Formula, Space group, System, Functional, Remark, Result
C9H6EuN3O7, "P-1, #2", -, hybrid DFT (HSE06), -, calculated least direct gap 1.94 eV
BaBi15Ti12O48, "P1, #1", -, DFT (r2SCAN), -, nearest neighbours (Ti–O) 1.73 Å; nearest neighbours (Bi–O) 2.19 Å; nearest neighbours (Ba–O) 2.62 Å
La2MgAg, "P4/mmm, #123", -, DFT (r2SCAN), -, bulk modulus 42 GPa
ZnIn3AsTe4, "P1, #1", -, r2SCAN+rVV10, without LO-TO splitting, highest zone-center phonon frequency 223 cm⁻¹
ZnCr5S8, "I-4m2, #119", absolute temperature 600 K, DFT (r2SCAN), -, frequency below which heat is carried (50%) 58 cm-1; frequency below which heat is carried (90%) 160 cm-1
Nb2WMo6, C2/m, -, DFT (r2SCAN), -, volume 16.1 Å³ per atom
NiIr, "C2/m, #12", -, DFT (r2SCAN), -, nearest neighbours (Ni–Ir) 2.56 Å
HfVCAs, "P-3m1, #164", -, DFT (r2SCAN), -, mean interband ε2 from 800 to 2500 nm 41